Formula	Symmetry	Functional	⟨ε$_{2}$^inter⟩ (800–2500 nm)
orthorhombic Ga$_{9}$Ho$_{3}$Pt$_{2}$	Immm, no. 71	DFT-r2SCAN	30
tetragonal Rh$_{6}$SbW	P4/mmm, no. 123	DFT-r2SCAN	45
monoclinic Al$_{2}$Pd$_{2}$Pt$_{3}$	C2/m, no. 12	DFT-r2SCAN	38
monoclinic Ga$_{5}$Sc$_{4}$Zn$_{2}$	P2/m, no. 10	DFT-r2SCAN	37
tetragonal Cu$_{6}$Ge$_{2}$P$_{3}$Sr$_{2}$	I4/mmm, no. 139	DFT-r2SCAN	20
tetragonal CuPd$_{2}$Ti	I4/mmm, no. 139	DFT-r2SCAN	21
CaAu8Ga2	C2/m	DFT-r2SCAN	53
Y5Sc4Ir4	I4/m	DFT-r2SCAN	34
La4SiPBr2	P2/m	r2SCAN+rVV10	10
monoclinic NbTa$_{2}$Te$_{6}$	C2/m, no. 12	r2SCAN+rVV10	14
tetragonal BaMg$_{2}$Pb$_{2}$	P4/nmm, no. 129	DFT-r2SCAN	9.1
Li3In2	R-3m	DFT-r2SCAN	7.0
VCo5Ga2	I4/mmm	DFT-r2SCAN	34
orthorhombic CuLuRbSe$_{3}$	Cmcm, no. 63	r2SCAN+rVV10	4.7
monoclinic AsBi$_{2}$SbSc$_{4}$	P2/m, no. 10	r2SCAN+rVV10	13
orthorhombic Au$_{5}$GePd$_{6}$	Immm, no. 71	DFT-r2SCAN	36
orthorhombic GaMnPtRh	Pmmm, no. 47	DFT-r2SCAN	37
monoclinic IrSe$_{4}$Sn	C2/m, no. 12	r2SCAN+rVV10	10
CaYbAgSi3	Fmmm	DFT-r2SCAN	18
tetragonal LaNNi$_{2}$Si$_{2}$	I4/mmm, no. 139	DFT-r2SCAN	22
tetragonal Ag$_{4}$Al$_{8}$Ca	I4/mmm, no. 139	DFT-r2SCAN	51
tetragonal Ge$_{2}$PdRuSr	I$\bar{4}$m2, no. 119	DFT-r2SCAN	21
tetragonal Al$_{5}$AuLa	P4/mmm, no. 123	DFT-r2SCAN	35
tetragonal Ag$_{5}$Au$_{4}$Pd	P4/mmm, no. 123	DFT-r2SCAN	20
tetragonal BiNd$_{2}$	I4/mmm, no. 139	r2SCAN+rVV10	22
LaNiPdAl	P63mc	DFT-r2SCAN	29
rhombohedral Ga$_{4}$NiPd$_{3}$	R3, no. 146	DFT-r2SCAN	32
FeRh4ZnAl2	P4/mmm	DFT-r2SCAN	22
monoclinic Pt$_{2}$Rh$_{2}$Zn	C2/m, no. 12	DFT-r2SCAN	79
monoclinic HfLaN$_{3}$Nb	P2$_{1}$/m, no. 11	DFT-r2SCAN	15
orthorhombic BaCuHf$_{2}$P$_{4}$	Cmcm, no. 63	DFT-r2SCAN	14
tetragonal Ru$_{5}$TiV$_{4}$	P4/mmm, no. 123	DFT-r2SCAN	39